Task: estimate the r²SCAN+rVV10 result for trigonal Sc₂Hf₃S₉ (space group P-3m1).
Answer: crystal density 4.81 g/cm3, energy relative to competing phases 42 meV atom⁻¹ and E_coh per atom 5.93 eV/atom